{"compound": "SrZrSi2O7", "space_group": "C2", "method": "HSE06", "ε_inf": 3.07, "index of refraction (n)": 1.75, "birefringence δ": 0.044, "normal-incidence reflectance below the band gap": 0.075, "electronic polarizability [Å³ per formula unit]": 13.8}
{"compound": "CsKSeF6", "space_group": "P312", "system": "neutral H interstitial defect, 27-atom cell", "method": "r²SCAN", "total spin magnetic moment of the cell [Bohr magnetons]": 1, "largest single-site spin moment (m_max) [Bohr magnetons]": 0.380}
{"compound": "Sr2NiIrO6", "space_group": "Fm-3m", "method": "r2SCAN+U shifted to the HSE06 gap", "zero-frequency electronic refractive index": 2.50, "ε_inf": 6.27, "index of refraction n for 589 nm light": 3.11, "direct-transition absorption onset at α = 1 × 10⁴ cm⁻¹ [eV]": 2.12, "theoretical absorption edge offset above Eg [eV]": 0.31, "direct-transition absorption onset at α = 10 × 10⁴ cm⁻¹ [eV]": 2.18}
{"compound": "MgAlGe", "space_group": "Pnma", "method": "r²SCAN", "imaginary dielectric function ε2 (interband only) at 3 eV": 30, "imaginary dielectric function ε2 (interband only) at 5 eV": 4.9}
{"compound": "Ti4ZnSi7", "space_group": "I-4m2", "method": "r²SCAN", "CIE L*": 77, "redness (a*)": 0.00, "b*": 2, "chroma C*": 2}
{"compound": "Au2SiSe2S", "space_group": "Cmc2_1", "method": "MACE-MPA-0 (machine-learned potential)", "remark": "doubtful: it relaxed to a cell whose proportions differ from the given one's by over 8%", "wavenumber of the lowest-lying optical phonon at the Brillouin zone centre (negative if imaginary) [cm⁻¹]": 26.00}
{"compound": "PdAgZn3", "space_group": "P2_1/m", "method": "r²SCAN", "real relative permittivity (n² − k²) at 633 nm": -17, "imaginary part of the relative permittivity at 633 nm": 12}
{"compound": "ordered In0.5Al2.5N2As", "space_group": "R3", "method": "PBE0", "theoretical minimum direct band gap [eV]": 3.044}